Simulation summary

With HISS, we obtain for C30H36Br2N2O4 (P-1) (at 1 GPa) (remark: doubtful) a harmonic mean of the directional hole effective masses of 1.964 m0. With PBEsol, we obtain for Cs2ZnGeCl6 (Fm-3m) a harmonic mean of the directional hole effective masses of 0.625 m0, a modulus of rigidity (Hill average) of 17.37 GPa, an E_Hill of 44.91 GPa, a Poisson's ratio (Hill) of 0.293, a polycrystalline longitudinal elastic wave velocity v_l of 3.907 km/s and a transverse elastic wave velocity in the polycrystal of 2.115 km/s. With N12, we obtain for Mg4GeTeSe4 (I4/m) a harmonic mean of the directional hole effective masses of 0.134 m0. Calculations on InIrF6 (indium iridium fluoride) (R-3) with HSE06 (remark: doubtful) yield a harmonic mean of the directional hole effective masses of 6.199 m0. With TASK, we obtain for HgAl4Sb4S (R3m) a harmonic mean of the directional hole effective masses of 0.248 m0. With TASK, we obtain for NaLiSe (sodium lithium selenide) (F-43m) (remark: doubtful) a harmonic mean of the directional hole effective masses of 0.995 m0. Calculations on GeSiO4 (Pmmm) with LAK yield a harmonic mean of the directional hole effective masses of 1.335 m0. Calculations on RbScTe2 (rubidium scandium telluride) (P63/mmc) with r²SCAN yield a harmonic mean of the directional hole effective masses of 0.368 m0. With LDA, we obtain for NaHgPS4 (I-4) a harmonic mean of the directional hole effective masses of 1.286 m0. With LDA, we obtain for MgGeN2 (I-42d) a harmonic mean of the directional hole effective masses of 0.564 m0, a modulus of rigidity (Hill average) of 82.51 GPa, an E_Hill of 212.7 GPa, a C11 of 257.0 GPa, a C12 of 112.2 GPa and a C13 of 146.9 GPa. With rev-vdW-DF2, we obtain for Hf3PtSe8 (hafnium platinum selenide) (P1) (P1 order) (remark: doubtful: the gap is so narrow that the bands may be inverted) a harmonic mean of the directional hole effective masses of 0.416 m0. Calculations on TlHfS2Cl (P21/m) with PBEsol (remark: doubtful) yield a harmonic mean of the directional hole effective masses of 1.060 m0. Calculations on Li7TaO6 (R3) with LDA (remark: doubtful: the differences between the cells may be largely numerical noise or rounding) yield a harmonic mean of the directional hole effective masses of 1.166 m0. Calculations on CsNaHgSe2 (cesium sodium mercury selenide) (I-4m2) with mBJ yield a harmonic mean of the directional hole effective masses of 0.698 m0. With r²SCAN, we obtain for CaAsO2Cl (P21/m) a harmonic mean of the directional hole effective masses of 1.371 m0. With PBEsol, we obtain for In3Al4Sb7 (indium aluminum antimonide) (R3m) a harmonic mean of the directional hole effective masses of 0.091 m0. Calculations on KFeF6 (potassium iron fluoride) (R-3m) with r2SCAN+rVV10 yield a harmonic mean of the directional hole effective masses of 3.446 m0 and a largest on-site spin moment of 2.400 μ_B. Calculations on Li2TlGaSe4 (lithium thallium gallium selenide) (I-42m) (+3% shear strain between [001] and [110]) with PBEsol yield a harmonic mean of the directional hole effective masses of 0.318 m0, a ΔE vs. the undeformed cell of 1.048 meV atom⁻¹ and a shearing stress (τ) of 0.450 GPa. With r²SCAN, we obtain for Mg3CdBeSeTe4 (Cm) a harmonic mean of the directional hole effective masses of 0.558 m0. With r²SCAN, we obtain for La4Te2Se2H3F (Cm) (remark: doubtful) a harmonic mean of the directional hole effective masses of 1.086 m0. With GAM, we obtain for BiSe2 (P-1) (at 4 GPa) (remark: doubtful: the gap is so narrow that the bands may be inverted) a harmonic mean of the directional hole effective masses of 0.210 m0. Calculations on Al5AsSb4 (I-4m2) with r²SCAN yield a harmonic mean of the directional hole effective masses of 0.217 m0. With r²SCAN, we obtain for LuBi3Mo4N12 (lutetium bismuth molybdenum nitride) (C2) a harmonic mean of the directional hole effective masses of 0.968 m0. Calculations on NaScTe2 (sodium scandium telluride) (R-3m) with r²SCAN yield a harmonic mean of the directional hole effective masses of 0.305 m0. Calculations on Zn4Te3Se (R-3m) with HSE06+D3 yield a harmonic mean of the directional hole effective masses of 0.351 m0 and an E_mix (ref. ZnTe and ZnSe, both R-3m) of 7.295 meV atom⁻¹. Calculations on In6Al3GaP10 (indium aluminum gallium phosphide) (C2) with PBEsol (remark: doubtful: it relaxed to a cell whose proportions differ from the given one's by over 8%) yield a harmonic mean of the directional hole effective masses of 0.214 m0 and an E_mix (ref. In3Ga2P5 and In3Al2P5, both I-4m2) of 0.760 meV atom⁻¹. Calculations on Zn3InBiSe6 (R3) with vdW-DF2 (remark: doubtful) yield a harmonic mean of the directional hole effective masses of 0.697 m0. With PBEsol, we obtain for Pb3ZnSe2Te2 (Pmm2) (remark: doubtful: the gap is so narrow that the bands may be inverted) a harmonic mean of the directional hole effective masses of 0.096 m0. With LDA, we obtain for In2Ga3P4As (Imm2) a harmonic mean of the directional hole effective masses of 0.138 m0. Calculations on ZnAl4As4S (R3m) with LDA yield a harmonic mean of the directional hole effective masses of 0.296 m0. With LDA, we obtain for CaSr2As2 (calcium strontium arsenide) (P-3m1) a harmonic mean of the directional hole effective masses of 0.246 m0, a modulus of rigidity (Hill average) of 18.16 GPa, an E_Hill of 47.84 GPa, a C11 of 70.41 GPa and a C12 of 40.32 GPa. With r2SCAN-L, we obtain for CdI2-type silicon disulfide (at 4 GPa) a harmonic mean of the directional hole effective masses of 0.583 m0.